First-principles data

| Compound | Space group | Functional | Perceptual lightness L* | CIELAB a* | Yellowness (b*) | Chroma C* |
|---|---|---|---|---|---|---|
| RhMoV6 | Cmmm, No. 65 | r²SCAN | 82 | 1 | 2 | 3 |